crystal & space group & theory & result \\
\hline
Sr2Cu2CoAlO7 & Ima2, No. 46 & r²SCAN & Néel temperature 278 K; TMF 438 K; bandwidth of spin-wave excitations 362 meV \\
Sc9ZrAl2 & P4/mmm, No. 123 & r²SCAN & Néel temperature 187 K; TMF 275 K; Curie–Weiss temperature 187 K \\